Simulation summary

At the r²SCAN+rVV10 level, monoclinic ordered Sr$_{0.5}$Ca$_{0.5}$SnTe$_{0.5}$S$_{1.5}$ (space group Pm) shows a unit cell volume (8 atoms) of 224.3 Å³.
At the TM level, NbAg (space group P4/nmm) shows a cell volume of 69.07 Å³ and a number of formula units Z of 2.
According to HSE06 hybrid DFT, Nb2Se3 (space group P21/m) has a unit-cell volume (Z = 2) of 201.4 Å³.
At the rVV10 level, PtS2 (space group C2/m) shows a unit cell volume of 237.3 Å³ and a number of formula units Z of 4.